Crystal; Symmetry; Method; Result
Ti6N5; #12; r2SCAN+D3(BJ)-ATM; cell volume V (22 atoms) 225.1 Å³
Be2GeTe3; #160; r2SCAN+rVV10; "conventional cell volume (hexagonal axes) 869.4 Å³; number of atoms in the cell 36; volume per atom 24.15 Å³"
Zr2V3Cr; #166; PET-OMat-S (machine-learned potential); "volume of the unit cell (hexagonal axes) 291.8 Å³; number of atoms in the cell 18"
V2Pt3; #63; r2SCAN; "cell volume V 286.1 Å³; number of formula units Z 4"